Simulation summary

We ran vdW-DF2 on SrAlSiN$_{3}$ [P2$_{1}$, #4] and found that its cell volume is 157.7 Å³, its number of formula units Z is 2 and its volume per atom is 13.14 Å³. When Ba$_{2}$ZrTiO$_{6}$ [Fm$\bar{3}$m, #225] is calculated with DFT (PBE), the cell volume is 567.9 Å³, the number of atoms in the cell is 40 and the volume per atom is 14.20 Å³. When Sb$_{3}$O$_{7}$F [Cmmm, #65] is calculated with PET-OMat-S (machine-learned potential), the cell volume is 273.6 Å³, the number of formula units Z is 2 and the volume per atom is 12.44 Å³. We ran PBE+D3(BJ) on In$_{4}$Ga$_{4}$SSe$_{7}$ [P3m1, #156] and found that its cell volume is 423.0 Å³ and its number of formula units Z is 1. When TaZn$_{2}$Sb [I$\bar{4}$m2, #119] is calculated with MACE-MPA-0 (machine-learned potential), the cell volume is 135.4 Å³ and the number of atoms in the cell is 8. We ran r2SCAN meta-GGA on CrNbN [P4/nmm] and found that its cell volume is 67.86 Å³, its number of atoms in the cell is 6 and its volume per atom is 11.31 Å³. We ran r2SCAN+rVV10 on Tl2PbW2O8 [R-3m] and found that its cell volume (hexagonal axes) is 673.5 Å³, its number of atoms in the cell is 39 and its volume per atom is 17.27 Å³. We ran DFT (PBEsol) on SnCd$_{2}$Te$_{3}$ [I4/mmm, #139] and found that its cell volume is 338.7 Å³, its number of formula units Z is 2 and its volume per atom is 28.23 Å³. We ran DFT (PBEsol) on ScPbSe2 [P4/mmm] and found that its cell volume (4 atoms) is 97.40 Å³ and its volume per atom is 24.35 Å³. We ran DFT (PBE) on rock-salt InN and found that its cell volume (Z = 4) is 105.8 Å³. When Ti3Au2Ga [P4/mmm] is calculated with SG4, the cell volume is 95.26 Å³ and the number of formula units Z is 1. We ran r2SCAN meta-GGA on YNi4 [C2/m] and found that its cell volume is 405.6 Å³, its number of formula units Z is 6 and its volume per atom is 13.52 Å³. When Rb$_{2}$LiTlTe$_{2}$ [Ibam, #72] is calculated with r2SCAN+rVV10, the cell volume (Z = 4) is 875.8 Å³ and the volume per atom is 36.49 Å³. We ran r2SCAN+rVV10 on CoO(OH) [Pca2$_{1}$, #29] and found that its cell volume (16 atoms) is 108.3 Å³. We ran r2SCAN+rVV10 on DyTiO$_{3}$Cl [C2/m, #12] and found that its cell volume is 352.1 Å³ and its number of atoms in the cell is 24. We ran r2SCANh on Cu$_{16}$Zn$_{8}$SnGe$_{7}$S$_{32}$ [P$\bar{4}$2m, #111] and found that its cell volume is 1196 Å³ and its number of atoms in the cell is 64. We ran r2SCAN+D3(BJ) on KGaGeSe2S2 [C2] and found that its cell volume is 377.4 Å³, its number of formula units Z is 2 and its volume per atom is 26.95 Å³. When MgFe$_{2}$O$_{3}$ [Immm, #71] is calculated with MACE-MPA-0 (machine-learned potential), the cell volume is 127.8 Å³ and the number of formula units Z is 2. We ran r2SCAN meta-GGA on Chevrel-phase CuMo$_{6}$S$_{8}$ and found that its cell volume (hexagonal axes, 45 atoms) is 808.2 Å³ and its volume per atom is 17.96 Å³. We ran OFR2 on C54 TiSi2 [Fddd] and found that its cell volume is 333.4 Å³ and its number of atoms in the cell is 24. We ran DFT (PBEsol) on ZrWN2 [R-3m] and found that its cell volume (hexagonal axes) is 130.6 Å³ and its number of formula units Z is 3. When Cs$_{6}$H$_{2}$ClF$_{3}$ [Cm, #8] is calculated with r2SCAN meta-GGA, the cell volume is 747.4 Å³, the number of atoms in the cell is 24 and the volume per atom is 31.14 Å³. We ran SOGGA on TiRh [Cmmm, #65] and found that its cell volume is 114.5 Å³, its number of formula units Z is 4 and its volume per atom is 14.31 Å³. When YSc$_{2}$AlN$_{4}$ [R3m, #160] is calculated with PET-MAD-S 1.6 (machine-learned potential), the cell volume (hexagonal axes) is 271.7 Å³ and the number of formula units Z is 3.